Q: What does r2SCAN give for Li3Cd2RhO6 (C2/m)?
A: The Cd 4d PDOS per atom integrated over occupied states is 9.9, the band center ε_4d − EF of occupied Cd states is -7.16 eV, the Rh 4d PDOS per atom integrated over occupied states is 6.7, the band center ε_4d − EF of occupied Rh states is -4.06 eV, the O 2p PDOS per atom integrated over occupied states is 5.1 and the band center ε_2p − EF of occupied O states is -2.84 eV.

Q: What does r2SCAN+U give for Ni(NO3)3 (Ima2)?
A: The first moment of the normalized phonon density of states is 551 cm^-1, the Debye characteristic temperature from the first moment of the phonon spectrum is 1057 K, the widest gap in the phonon density of states is 286 cm^-1, the phonon zero-point energy EZP is 102.5 meV atom⁻¹ and the gravimetric heat capacity at constant volume (298 K) is 0.812 kJ/(kg K).

Q: What does r2SCAN give for BaHg2(AsO4)2 (P21/c)?
A: The net magnetic moment μ is 0.00 Bohr magnetons per atom.

Q: What does r2SCAN give for AgSbSeS (P4/mmm)?
A: The nearest-neighbour bond length d(Ag–Se) is 2.79 Å and the nearest-neighbour bond length d(Sb–S) is 2.79 Å.

Task: estimate the r2SCAN result for NaSnBi (P63mc).
Answer: near-Fermi-level density of states (DOS, window half-width ≈ 0.2 eV) 0.082 states/eV per atom

Q: What does r2SCAN+rVV10 give for Sn3O4 (P21/c)?
A: The compression modulus is 42 GPa.

Task: estimate the vdW-DF-cx result for SrPb2SnTe4 (P4/mmm) (under +2.25% shear between [110] and [001]).
Answer: computed smallest direct gap 0.895 eV

Task: estimate the r2SCAN with HSE06 band edges result for a P vacancy defect (v(P)) in Ag2Cd3P10 (R3m) (Wyckoff site 9b, x = 0.18, y = 0.82, z = 0.24).
Answer: E(+/0) - E_VBM 0.89 eV, E_CBM - E(+/0) 0.64 eV, E(0/-) - E_VBM 1.14 eV and E_CBM - E(0/-) 0.38 eV

Q: What does r2SCAN+SOC give for a (10-10) slab of Pd2Au3CuSn6 (P-3m1) (7.2 Å thick)?
A: The computed band gap Eg is 0.00 eV.

Task: estimate the r2SCAN result for LaNi2Si (R-3m).
Answer: dω/dP of the highest-frequency phonon 5.2 cm-1/GPa, Grüneisen parameter γi of the highest-wavenumber mode 1.53, minimum mode Grüneisen parameter γ_min (ω ≥ 50 cm-1) 1.17 and bulk modulus 109 GPa

Task: estimate the HSE06+SOC result for electron carriers in HgSnS (P3m1).
Answer: peak thermoelectric power factor per relaxation time at 600 K for a thermopower magnitude of 100 μV/K or more 35 ×10¹⁰ W/(m K² s)

Task: estimate the r2SCAN with HSE06 band edges result for Ge vacancy in LaGeBO5 (P31).
Answer: E(2+/+) - E_VBM 1.36 eV, E_CBM - E(2+/+) 4.73 eV, E(+/0) - E_VBM 1.94 eV, E_CBM - E(+/0) 4.16 eV, E(0/-) - E_VBM 2.29 eV and E_CBM - E(0/-) 3.80 eV

Task: estimate the r2SCAN+U+rVV10 result for Rb7Mn2I11 (C2/c).
Answer: mass density 3.77 g/cm3 and energy above the convex hull of competing phases 31 meV atom⁻¹

Q: What does r2SCAN give for NbMo15 (Pm-3m)?
A: The compression modulus is 267 GPa.

Task: estimate the r2SCAN shifted to the HSE06 gap result for Sr2Cu2US5 (C2/m).
Answer: refractive index n along [010] at λ = 589 nm 2.52, refractive index at 589 nm in a direction 6° from the a axis 2.52 and refractive index at 589 nm for light polarized nearly perpendicular to the ab plane 2.85

Task: estimate the r2SCAN result for Cs2MgSn (Cmcm).
Answer: computed band gap Eg 0.54 eV

Task: estimate the PBEsol result for PtTaF6 (Fm-3m).
Answer: near-Fermi-level density of states (DOS, window half-width ≈ 0.2 eV) 0.930 states/eV per atom

Q: What does r2SCAN give for LiY4ZnAl2 (R-3m)?
A: The C_abs/V of a small sphere in water (400–700 nm) is 15 μm²/μm³ and the C_abs/V of a small sphere in water (700–1350 nm) is 5.5 μm²/μm³.

Q: What does r2SCAN with HSE06 band edges give for interstitial H in Sc2SeS2 (Immm) (in the growth that favours it most)?
A: The formation energy for EF in the middle of the band gap is 1.04 eV.

Task: estimate the HSE06 result for Cr2W3O12 (R-3).
Answer: computed min. direct gap 4.75 eV and computed band gap in the presence of spin-orbit coupling 4.66 eV

Q: What does HSE06 give for KCu2ScB2S6 (P-3)?
A: The atomic volume is 22.1 Å3/atom.

Task: estimate the r2SCAN+rVV10 with HSE06 band edges result for a Mo2B(001) contact to GaP(100) (remark: this method failed a lab check: a barrier's change between two metals on one substrate).
Answer: n-type SBH 1.58 eV and p-type SBH 0.634 eV

Task: estimate the PET-MAD-S 1.6 (machine-learned potential) result for a neutral Ga interstitial (Ga(i)) in MgGa12 (Im-3) (26-atom supercell, Mg-rich conditions).
Answer: energy of formation 0.53 eV

Task: estimate the r2SCAN+U shifted to the HSE06 gap result for Ca2NiPoO6 (P21/c).
Answer: computed onset–gap separation (E_onset − E_gap) 0.50 eV, direct-transition absorption onset at α = 10 × 10⁴ cm⁻¹ 2.91 eV, 589 nm absorption coefficient due to k-conserving transitions 0.086 per μm and ideal solar cell efficiency for a 0.5 μm thick absorber with direct absorption only 11.9 %

Q: What does PBEsol+DMFT give for the neutral H interstitial (H(i)) in MoSn2 (I4/mcm) (calculated in a cell of 24 atoms)?
A: The largest paramagnetic-state d-shell local moment at long times is 0.119 μ_B and the max. d-shell μ_inst is 1.735 μ_B.

Q: What does HSE06 give for CsNaH2I4 (I422)?
A: The computed smallest direct gap is 3.786 eV.

Q: What does r2SCAN+rVV10 give for C8H12N6O3 (P-1)?
A: The mean net atomic charge of C from Bader analysis is 0.92 e, the mean net atomic charge of H from Bader analysis is 0.34 e, the mean net atomic charge of O from Bader analysis is -1.23 e and the mean net atomic charge of N from Bader analysis is -1.30 e.

Task: estimate the r2SCAN+SOC result for holes in CaSn5Se6 (C2/m) (remark: The undoped crystal's own electrons and holes change the coefficient by 10 μV/K or more up to 10¹⁹ per cm³ at 600 K and up to 10¹⁹ at 900 K, and the second set's often at heavier doping and lower temperature too. Those values hang on the gap, and on giving electrons and holes the same relaxation time. r2SCAN usually makes a gap too narrow. HSE06 gives these bands a gap of 0.35 eV).
Answer: Seebeck coefficient S at T = 600 K and doping concentration 1e+18 cm⁻³ 158 uV/K, Seebeck coefficient S at T = 600 K and doping concentration 1e+19 cm⁻³ 292 uV/K, Seebeck coefficient S at T = 600 K and doping concentration 1e+20 cm⁻³ 162 uV/K and Seebeck coefficient S at T = 600 K and doping concentration 1e+21 cm⁻³ 63 uV/K

Task: estimate the DD-RSH-CAM result for N vacancy in La(CN2)F (Cmcm).
Answer: E(+/0) - E_VBM 4.22 eV, E_CBM - E(+/0) 0.80 eV, E(2-/3-) - E_VBM 4.74 eV and E_CBM - E(2-/3-) 0.29 eV

Task: estimate the r2SCAN result for a neutral Cu vacancy defect (v(Cu)) in Ca2Cu9Zn3 (C222) (Wyckoff position 8l (0.25, 0.06, 0.75), in the Cu-rich limit).
Answer: energy of formation 0.49 eV

Task: estimate the LDA result for LaSi2NbO8 (I-4m2).
Answer: E_f -3.12 eV atom⁻¹

Q: What does r2SCAN+rVV10 give for Ba2BiInS5 (Cmc21) (temperature: 600 K)?
A: The median speed of heat-carrying phonons along the highest-κ direction is 1.4 km s⁻¹ and the median phonon scattering time for heat-carrying modes in the direction of best heat conduction is 4.0 ps.